First-principles data

1. LaMgO6SrTa (Pc), lithium incorporated on the magnesium sublattice (LiMg): r2SCAN with HSE06 band edges (remark: further charges may be stable) unpaired electrons (charge +2) 1, unpaired electrons (charge 0) 1, unpaired electrons (charge -1) 0.00
2. molybdenum tantalum aluminum carbide (MoTaAlC) (P-6m2): WC computed band gap 0.00 eV
3. Ca2P2S6 (P2_1/c): r2SCAN rms displacement along one axis at 0 K (Ca) 0.059 Å, rms displacement along one axis at 0 K (P) 0.047 Å, rms displacement along one axis at 0 K (S) 0.056 Å
4. ScZr2 intermetallic (P6/mmm): r2SCAN resistivity times mean free path along worst axis 13.7 ×10⁻¹⁶ Ω m²
5. Ag4Zn (C2/m), (110) surface, 10.2 Å film: r2SCAN surface energy 1.13 J/m2
6. gadolinium scandium gallium oxide (Gd2ScGaO6) (P2_1/c): HSE06 largest atomic moment 6.87 μB, magnetisation 0.00 T, lead of parallel spins over the best other order -1 meV per magnetic atom
7. Hf4Nb2Al3C3 (C2/c), neutral Al interstitial, 24-atom cell: r2SCAN density of states within about 0.4 eV of the Fermi level 0.327 states/eV per atom
8. yttrium bismuth indium oxide (YBi2InO6) (P2_1/c): r2SCAN energy of formation -2.03 eV/atom
9. titanium aluminum nitride (Ti3AlN) (Pm-3m): r2SCAN density 4.41 g/cm³, energy above competing phases 54 meV/atom, cohesive energy 5.52 eV/atom, states at Fermi level 0.78 per eV per atom
10. cesium dysprosium sulfide (CsDyS2) (R-3m): r2SCAN+rVV10 field gradient Vzz (Cs) -18.1 ×10²¹ V/m², field gradient's asymmetry (Cs) 0.00, quadrupole coupling size (Cs) 1.50 MHz, highest NQR line (Cs) 0.322 MHz, field gradient Vzz (S) -0.24 ×10²¹ V/m², field gradient's asymmetry (S) 0.00
11. AmCl4 (P-1): r2SCAN+rVV10 site moments (Am) 5.74 μB
12. Cs2SrEuSb2 (P-4m2): r2SCAN+rVV10 quadrupole coupling size (Sr) 24.5 MHz, highest NQR line (Sr) 4.08 MHz, field gradient Vzz (Eu) 6.60 ×10²¹ V/m², field gradient's asymmetry (Eu) 0.00, quadrupole coupling size (Eu) 144 MHz, highest NQR line (Eu) 43.2 MHz
13. palladium indium silicide (Pd2InSi) (P2_1/c): r2SCAN permittivity at 633 nm (ε1) -4.2, permittivity at 633 nm (ε2) 23
14. GeNa2S3 (P2_1/c): r2SCAN nearest neighbours (Ge–S) 2.17 Å, nearest neighbours (Na–S) 2.80 Å
15. Hf2Pd2Au intermetallic (Cmcm): r2SCAN energy of formation -0.73 eV/atom
16. C28H24CoN4O10 (P-1): r2SCAN+rVV10 elastic constant (C44) 14.9 GPa, elastic constant (C55) 16.8 GPa, elastic constant (C66) 6.2 GPa, elastic constant (C14) -2.1 GPa, elastic constant (C15) -7.4 GPa, elastic constant (C16) 1.0 GPa
17. BeZn3Te4 (I-42m), +2% biaxial strain in the (001) plane: DSH computed band gap 2.89 eV
18. RhGa4Al (I4/mcm): r2SCAN nearest neighbours (Rh–Al) 2.40 Å, nearest neighbours (Rh–Ga) 2.65 Å
19. L12 Au3Cu: r2SCAN mean on site force constant (Cu) 44 N/m, mean on site force constant (Au) 116 N/m
20. TaW3Pt2 intermetallic (Cmmm): PBEsol elastic Debye temperature 266.0 K
21. silver magnesium tin selenide (Ag2MgSnSe4) (I-42m), n-type carriers: r2SCAN+SOC (remark: The undoped crystal's own electrons and holes change the coefficient by 10 μV/K or more up to 10¹⁸ per cm³ at 600 K and up to 10¹⁹ at 900 K, and the second set's often at heavier doping and lower temperature too. Those values hang on the gap, and on giving electrons and holes the same relaxation time. r2SCAN usually makes a gap too narrow. HSE06 gives these bands a gap of 0.97 eV) highest power factor over relaxation time (300 K) 1.2 ×10¹⁰ W/(m K² s), highest power factor over relaxation time (600 K) 3.4 ×10¹⁰ W/(m K² s), highest power factor over relaxation time (900 K) 9.3 ×10¹⁰ W/(m K² s)
22. Be2P3SbSi2 (C2): N12 transverse speed of sound in a polycrystal 4.479 km/s, elastic Debye temperature 566.7 K
23. AlB2-type B2Mn (P6/mmm), arsenic incorporated on the manganese sublattice (AsMn), substituted fraction x = 1/8: r2SCAN (remark: not the ground state) density of states within about 0.4 eV of the Fermi level 0.348 states/eV per atom, spin polarisation near the Fermi level 44.37 %, net spin moment of the cell 23 μB, largest spin moment on one atom 3.532 μB
24. Ca3LaZn8 intermetallic (P3m1): r2SCAN width of hyperbolic range 0.00 eV, mean interband ε2 from 800 to 2500 nm 46